When SmNiGe2 (Cmcm) is calculated with DFT-r2SCAN, the modulus of rigidity is 52.4 GPa, the Young's modulus (Y) is 135 GPa, the lateral contraction ratio ν is 0.29, the ρ_calc is 8.13 g/cm^3, the K is 108 GPa and the A^U is 0.27.
We ran r2SCAN+rVV10 on GeSe₅Sr₄ (I4) and found that its modulus of rigidity is 22.8 GPa, its Young's modulus (Y) is 58.5 GPa, its lateral contraction ratio ν is 0.28, its ρ_calc is 4.64 g/cm^3, its K is 45.1 GPa and its A^U is 2.2.